Computed values

SnO2(100) on top of PbS(100)
functional: r²SCAN+rVV10
work of separation W_sep: 0.386 J/m²
smallest cross-interface atomic separation: 2.76 Å
interfacial dipole: 1.05 eV

trigonal Ru4IrCo9 (P3m1, #156)
functional: DFT-LDA
density of states within about 0.4 eV of the Fermi energy: 1.190 states/eV per atom
near-E_F spin polarization: -7.51 %
max. atomic spin moment m_s: 1.535 Bohr magnetons

W2Rh3Zn (P4/mmm), (100) surface, ending in half a plane of Rh over W2Zn
functional: r2SCAN meta-GGA
direction-averaged surface stress (tensile positive): 2.0 N/m

CsRbMn2Br6 (C2/c)
functional: r²SCAN+U+rVV10
T_CW: -46 K

TaRh4Al5 (P4/mmm)
functional: r2SCAN meta-GGA
current spin polarization (I_maj − I_min)/(I_maj + I_min): 0.00 %
smallest principal value of the plasma frequency tensor: 3.48 eV
free-carrier plasma frequency along the direction where it is highest: 3.97 eV
ρλ: 20.0 10⁻¹⁶ Ω m²
ρλ figure of merit along the optimum axis: 17.6 10⁻¹⁶ Ω m²
highest ρλ among the transport axes: 27.5 10⁻¹⁶ Ω m²

In4Hf2SnO12 (P1)
functional: MGGAC
electron effective mass: 0.30 m0

tetragonal NaSH (P4/nmm, #129)
functional: HSE06 hybrid DFT
calculated direct band gap: 4.37 eV

tetragonal LaTiNi2Zn (I-4m2, #119)
functional: r²SCAN+rVV10
calculated band-gap energy: 0.0 eV

monoclinic NaCuF3 (P21/c, #14)
functional: r²SCAN+U
largest on-site spin moment (sphere-integrated): 0.80 Bohr magnetons
mean spin-splitting energy over the uppermost 1 eV of the occupied bands: 0.005 eV
average spin splitting in the lowest 1 eV of unoccupied states: 0.003 eV
energy difference E_non-AM − E_AM between the most stable non-altermagnetic and altermagnetic orders: 1.2 meV per magnetic atom

Ba2LaWO6 (P21/c)
functional: r²SCAN+U
incompressibility: 129 GPa

tetragonal Li3NbO4 (I4/mmm, #139)
functional: r2SCAN meta-GGA
dE_g/dP: -3.0 meV/GPa
calculated band gap volume deformation potential: 0.30 eV
calculated change in the smallest direct energy gap per unit volumetric strain: -0.06 eV
B: 100 GPa

hexagonal LaMn2Ni3 (P6/mmm, #191)
functional: r2SCAN meta-GGA
Re(ε) at 633 nm: -3.0
dielectric loss factor ε″ at 633 nm wavelength: 21